Calculated properties

| formula | symmetry | functional | result |
|---|---|---|---|
| monoclinic Nb2Te | C2/m, #12 | r2SCAN meta-GGA | Nb 4d orbital occupancy per atom 4.3; Nb 4d-band center vs. EF (occupied states) -2.18 eV; Te 5s orbital occupancy per atom 1.7; Te 5s-band center vs. EF (occupied states) -12.71 eV; Te 5p orbital occupancy per atom 4.1; Te 5p-band center vs. EF (occupied states) -4.55 eV |
| tetragonal Ca2NiPd3Sn4 | P-4m2, #115 | r2SCAN meta-GGA | Sn 5p orbital occupancy per atom 3.0; Sn 5p-band center vs. EF (occupied states) -2.94 eV |
| rhombohedral BaIrPd2In4 | R-3m, #166 | r2SCAN meta-GGA | Ba 5p orbital occupancy per atom 5.9; Ba 5p-band center vs. EF (occupied states) -13.88 eV; Ir 5d orbital occupancy per atom 8.2; Ir 5d-band center vs. EF (occupied states) -2.39 eV; Pd 4d orbital occupancy per atom 9.4; Pd 4d-band center vs. EF (occupied states) -3.07 eV |
| triclinic Na3Bi2MnSe6 | P-1, #2 | r²SCAN+rVV10 | Bi 6s orbital occupancy per atom 2.0; occupied Bi 6s band center relative to the valence band maximum -10.17 eV; Bi 6p orbital occupancy per atom 2.3; Mn 3d orbital occupancy per atom 5.3; occupied Mn 3d band center relative to the valence band maximum -3.26 eV; Se 4p orbital occupancy per atom 4.8 |
| trigonal LaYNpO6 | P-31c, #163 | r²SCAN+U | La 5d orbital occupancy per atom 1.0; occupied La 5d band center relative to the valence band maximum -2.50 eV; La 4f orbital occupancy per atom 0.2; occupied La 4f band center relative to the valence band maximum -1.55 eV; Y 4d orbital occupancy per atom 1.1; occupied Y 4d band center relative to the valence band maximum -2.35 eV |
| CeRhSi3 | I4mm | r2SCAN meta-GGA | Si 3p orbital occupancy per atom 2.6; Si 3p-band center vs. EF (occupied states) -3.92 eV |
| monoclinic Re4Si7 | Cm, #8 | r2SCAN meta-GGA | Re 5d orbital occupancy per atom 6.3; Re 5d-band center vs. EF (occupied states) -3.51 eV; Si 3p orbital occupancy per atom 2.7; Si 3p-band center vs. EF (occupied states) -5.09 eV |
| Ni3Cu2Al2 | C2/m | r2SCAN meta-GGA | Ni 3d orbital occupancy per atom 8.9; Ni 3d-band center vs. EF (occupied states) -1.83 eV; Cu 3d orbital occupancy per atom 9.7; Cu 3d-band center vs. EF (occupied states) -3.45 eV; Al 3p orbital occupancy per atom 2.6; Al 3p-band center vs. EF (occupied states) -4.14 eV |